compound, symmetry, method, result
wurtzite indium monophosphide, #186, PBEsol, conventional cell volume (Z = 2) 101.5 Å³
SnGeTe2, R-3m, PBEsol, "conventional cell volume (hexagonal axes, 12 atoms) 340.2 Å³"
AlSi3C3N, Pm, SCAN, unit-cell volume 82.64 Å³; number of formula units Z 1
Pd3Ni5, #123, r2SCAN, volume of the conventional unit cell (Z = 1) 98.16 Å³
Mg3SSeTe, #44, BLYP+D3(BJ), unit cell volume (Z = 2) 318.0 Å³; volume per atom 26.50 Å³
gamma-TiCu, P4/nmm, HSE12s, cell volume (Z = 2) 57.14 Å³
Al2Ga10ZnAs2Se13, #8, r2SCAN+rVV10, conventional cell volume (56 atoms) 1348 Å³
Ti2Ge3, #69, r2SCAN, conventional cell volume 654.8 Å³; number of formula units Z 8
AlYCd, #194, OFR2, conventional cell volume 133.5 Å³; number of atoms in the cell 6; volume per atom 22.24 Å³
Zn2PN3, Cmc21, r2SCAN, unit cell volume (24 atoms) 250.6 Å³
Cs2B12Br12, #148, r2SCAN+rVV10, "unit-cell volume (hexagonal axes, 156 atoms) 3883 Å³"
Fe2La3, #12, r2SCAN, cell volume (Z = 4) 559.8 Å³
CuIr, #166, revPBE, "cell volume V (hexagonal axes, Z = 3) 81.97 Å³; volume per atom 13.66 Å³"
Cd2Hg2SSe2Te, C2, PBEsol, volume of the unit cell (16 atoms) 462.3 Å³
HgZn3S4, #38, vdW-DF3-opt2, cell volume 355.0 Å³; number of formula units Z 2; volume per atom 22.19 Å³
CsCl-type caesium iodide, #221, PBE, unit cell volume 101.5 Å³; number of formula units Z 1
Cu11Cd6Sn5RuSiTe18Se6, P1, r2SCAN+rVV10, unit-cell volume (Z = 1) 1346 Å³; volume per atom 28.05 Å³
Ga2Cu2ZrY, #187, r2SCAN, volume of the unit cell 107.4 Å³; number of formula units Z 1
Al2Se3 (dialuminum triselenide), #36, HSEsol, volume of the unit cell 493.6 Å³; number of atoms in the cell 20
PbBaK2F6, #14, r2SCAN, unit cell volume (20 atoms) 409.4 Å³; volume per atom 20.47 Å³
CdPrRbSe3, #63, PBEsol, conventional cell volume (Z = 4) 731.6 Å³; volume per atom 30.48 Å³
Al7P2As3Bi2, #160, GFN1-xTB (tight binding), "conventional cell volume (hexagonal axes, 42 atoms) 1067 Å³"
tetragonal barium dioxide, -, r2SCAN, unit-cell volume (Z = 2) 99.52 Å³
FeOsC8O8, C2/m, r2SCAN+rVV10, conventional cell volume 519.2 Å³; number of atoms in the cell 36
In2Cd, #225, r2SCAN, unit-cell volume (Z = 4) 322.8 Å³
PbNi4Sc, #65, optB86b-vdW, cell volume (Z = 2) 178.6 Å³; volume per atom 14.89 Å³
CoSi2, Pnnm, GFN1-xTB (tight binding), volume of the unit cell 86.19 Å³; number of formula units Z 2
Ga11AuBi12O48, #12, HSE06, unit cell volume (Z = 2) 1696 Å³; volume per atom 11.78 Å³
InH3O3, #176, PBEsol, volume of the unit cell 127.6 Å³; number of atoms in the cell 14; volume per atom 9.113 Å³
IF5, Cmc21, r2SCAN+D3(BJ), unit cell volume 373.6 Å³; number of formula units Z 4
Ga2ZnMgLi2, #141, r2SCAN, conventional cell volume 375.4 Å³; number of formula units Z 4
Al3NiPt2Hf3, #189, r2SCAN, unit cell volume 150.8 Å³; number of formula units Z 1